Computed values

1. Ba4TeSe3 [Pmmm]: r²SCAN+rVV10 pressure derivative of the highest mode frequency 6.9 cm-1/GPa, −d ln ω_max/d ln V 1.90, lowest mode gamma of vibrations at 50 cm-1 or higher -0.4, B0 38 GPa
2. Co8RhS8 [Fm-3m]: r²SCAN pressure derivative of the highest mode frequency 8.2 cm-1/GPa, −d ln ω_max/d ln V 2.06, B0 113 GPa
3. B2 RuGa: r²SCAN pressure derivative of the highest mode frequency 2.4 cm-1/GPa, −d ln ω_max/d ln V 2.46, lowest mode gamma of vibrations at 50 cm-1 or higher 2.46, B0 226 GPa
4. ordered Cd0.875Zn0.125Te [F-43m, #216]: r²SCAN+rVV10 pressure derivative of the highest mode frequency 7.9 cm-1/GPa, −d ln ω_max/d ln V 2.20, lowest mode gamma of vibrations at 50 cm-1 or higher 0.5, B0 44 GPa
5. LaNiSn [Pnma, #62]: r²SCAN pressure derivative of the highest mode frequency 6.7 cm-1/GPa, −d ln ω_max/d ln V 2.47, lowest mode gamma of vibrations at 50 cm-1 or higher 0.7, B0 69 GPa
6. Cu7Ag [I4/mmm, #139]: r²SCAN pressure derivative of the highest mode frequency 3.6 cm-1/GPa, −d ln ω_max/d ln V 2.29, lowest mode gamma of vibrations at 50 cm-1 or higher 1.96, B0 152 GPa